Calculated properties

Sr6ScAl(BO3)6 (space group #148), calculated at 600 K by r²SCAN → single-grain lattice thermal conductivity κl (a axis, 100 nm grain) 1.4 W/m·K, single-grain lattice thermal conductivity κl (b axis, 100 nm grain) 1.4 W/m·K, lattice thermal conductivity κL of an individual 100 nm crystallite along the c axis 1.9 W/m·K
La2TeO6 (space group #19), calculated at 300 K by r²SCAN → single-grain lattice thermal conductivity κl (a axis, 100 nm grain) 2.0 W/m·K, single-grain lattice thermal conductivity κl (b axis, 100 nm grain) 2.1 W/m·K, lattice thermal conductivity κL of an individual 100 nm crystallite along the c axis 1.9 W/m·K
Ti(PO4)F (space group #15), calculated at 600 K by r²SCAN → single-grain lattice thermal conductivity κl (a axis, 100 nm grain) 4.4 W/m·K, single-grain lattice thermal conductivity κl (b axis, 100 nm grain) 1.8 W/m·K, lattice thermal conductivity κL of an individual 100 nm crystallite along the c axis 3.9 W/m·K
K2Hf3OF12 (space group #166), calculated at 300 K by r²SCAN → single-grain lattice thermal conductivity κl (a axis, 100 nm grain) 1.7 W/m·K, single-grain lattice thermal conductivity κl (b axis, 100 nm grain) 1.7 W/m·K, lattice thermal conductivity κL of an individual 100 nm crystallite along the c axis 0.67 W/m·K
Li3P7 (space group P212121), at 300 K by r²SCAN → single-grain lattice thermal conductivity κl (a axis, 100 nm grain) 0.80 W/m·K, single-grain lattice thermal conductivity κl (b axis, 100 nm grain) 0.73 W/m·K, lattice thermal conductivity κL of an individual 100 nm crystallite along the c axis 0.70 W/m·K
SrIn2N2 (space group #194), calculated at 300 K by r²SCAN → single-grain lattice thermal conductivity κl (a axis, 100 nm grain) 10 W/m·K, single-grain lattice thermal conductivity κl (b axis, 100 nm grain) 10 W/m·K, lattice thermal conductivity κL of an individual 100 nm crystallite along the c axis 5.5 W/m·K
YScV2O8 (space group #119), calculated at 300 K by r²SCAN → single-grain lattice thermal conductivity κl (a axis, 100 nm grain) 2.4 W/m·K, single-grain lattice thermal conductivity κl (b axis, 100 nm grain) 2.4 W/m·K, lattice thermal conductivity κL of an individual 100 nm crystallite along the c axis 3.0 W/m·K
SrCa3Te4 (space group #65), calculated at 600 K by r²SCAN+rVV10 → single-grain lattice thermal conductivity κl (a axis, 100 nm grain) 2.4 W/m·K, single-grain lattice thermal conductivity κl (b axis, 100 nm grain) 2.2 W/m·K, lattice thermal conductivity κL of an individual 100 nm crystallite along the c axis 2.4 W/m·K
Cs2Mn3Te4 (space group #72), calculated at 300 K by r²SCAN+rVV10 → single-grain lattice thermal conductivity κl (a axis, 100 nm grain) 0.94 W/m·K, single-grain lattice thermal conductivity κl (b axis, 100 nm grain) 0.85 W/m·K, lattice thermal conductivity κL of an individual 100 nm crystallite along the c axis 0.74 W/m·K
SrCa2F6 (space group #139), calculated at 300 K by r²SCAN → single-grain lattice thermal conductivity κl (a axis, 100 nm grain) 5.0 W/m·K, single-grain lattice thermal conductivity κl (b axis, 100 nm grain) 5.0 W/m·K, lattice thermal conductivity κL of an individual 100 nm crystallite along the c axis 3.1 W/m·K
Cu2MnSiS4 (space group #121), calculated at 600 K by r²SCAN → single-grain lattice thermal conductivity κl (a axis, 100 nm grain) 1.6 W/m·K, single-grain lattice thermal conductivity κl (b axis, 100 nm grain) 1.6 W/m·K, lattice thermal conductivity κL of an individual 100 nm crystallite along the c axis 1.4 W/m·K
NiB4O7 (space group Cmcm), at 300 K by r²SCAN+U → single-grain lattice thermal conductivity κl (a axis, 100 nm grain) 13 W/m·K, single-grain lattice thermal conductivity κl (b axis, 100 nm grain) 15 W/m·K, lattice thermal conductivity κL of an individual 100 nm crystallite along the c axis 19 W/m·K
Sr2CrPaS6 (space group #14), calculated at 300 K by r²SCAN → single-grain lattice thermal conductivity κl (a axis, 100 nm grain) 1.4 W/m·K, single-grain lattice thermal conductivity κl (b axis, 100 nm grain) 1.6 W/m·K, lattice thermal conductivity κL of an individual 100 nm crystallite along the c axis 1.6 W/m·K
Ca3LaRhO6 (space group #167), calculated at 300 K by r²SCAN → single-grain lattice thermal conductivity κl (a axis, 100 nm grain) 1.6 W/m·K, single-grain lattice thermal conductivity κl (b axis, 100 nm grain) 1.6 W/m·K, lattice thermal conductivity κL of an individual 100 nm crystallite along the c axis 2.5 W/m·K
Ca7SnN6 (space group #72), calculated at 300 K by r²SCAN → single-grain lattice thermal conductivity κl (a axis, 100 nm grain) 2.3 W/m·K, single-grain lattice thermal conductivity κl (b axis, 100 nm grain) 2.5 W/m·K, lattice thermal conductivity κL of an individual 100 nm crystallite along the c axis 2.1 W/m·K
BaSrBi2O6 (space group P21), at 300 K by r²SCAN → single-grain lattice thermal conductivity κl (a axis, 100 nm grain) 1.4 W/m·K, single-grain lattice thermal conductivity κl (b axis, 100 nm grain) 1.4 W/m·K, lattice thermal conductivity κL of an individual 100 nm crystallite along the c axis 1.2 W/m·K
Cu6GeNbS8 (space group #186), calculated at 300 K by r²SCAN (remark: metallic, and in good metals electrons carry most of the heat; the lattice part leaves out scattering by electrons, so may be too high) → single-grain lattice thermal conductivity κl (a axis, 100 nm grain) 2.1 W/m·K, single-grain lattice thermal conductivity κl (b axis, 100 nm grain) 2.1 W/m·K, lattice thermal conductivity κL of an individual 100 nm crystallite along the c axis 1.9 W/m·K
RbSm2CuSe4 (space group Cmcm), at 300 K by r²SCAN+rVV10 → single-grain lattice thermal conductivity κl (a axis, 100 nm grain) 2.3 W/m·K, single-grain lattice thermal conductivity κl (b axis, 100 nm grain) 1.0 W/m·K, lattice thermal conductivity κL of an individual 100 nm crystallite along the c axis 1.1 W/m·K
MnP4O11 (space group P21/c), at 300 K by r²SCAN+U → single-grain lattice thermal conductivity κl (b axis, 100 nm grain) 1.1 W/m·K
Sr2ScGaSe5 (space group #36), calculated at 600 K by r²SCAN+rVV10 → single-grain lattice thermal conductivity κl (a axis, 100 nm grain) 1.7 W/m·K, single-grain lattice thermal conductivity κl (b axis, 100 nm grain) 0.54 W/m·K, lattice thermal conductivity κL of an individual 100 nm crystallite along the c axis 0.72 W/m·K
CsNaHfO3 (space group Cmcm), at 600 K by r²SCAN → single-grain lattice thermal conductivity κl (a axis, 100 nm grain) 1.5 W/m·K, single-grain lattice thermal conductivity κl (b axis, 100 nm grain) 1.0 W/m·K, lattice thermal conductivity κL of an individual 100 nm crystallite along the c axis 2.8 W/m·K
Be2SnGeP4 (space group #82), calculated at 600 K by r²SCAN → single-grain lattice thermal conductivity κl (a axis, 100 nm grain) 7.7 W/m·K, single-grain lattice thermal conductivity κl (b axis, 100 nm grain) 7.7 W/m·K, lattice thermal conductivity κL of an individual 100 nm crystallite along the c axis 6.2 W/m·K
Sr3TeS2 (space group #164), calculated at 600 K by r²SCAN+rVV10 → single-grain lattice thermal conductivity κl (a axis, 100 nm grain) 1.8 W/m·K, single-grain lattice thermal conductivity κl (b axis, 100 nm grain) 1.8 W/m·K, lattice thermal conductivity κL of an individual 100 nm crystallite along the c axis 1.7 W/m·K
SrHfWO6 (space group #163), calculated at 300 K by r²SCAN → single-grain lattice thermal conductivity κl (a axis, 100 nm grain) 3.2 W/m·K, single-grain lattice thermal conductivity κl (b axis, 100 nm grain) 3.2 W/m·K, lattice thermal conductivity κL of an individual 100 nm crystallite along the c axis 1.8 W/m·K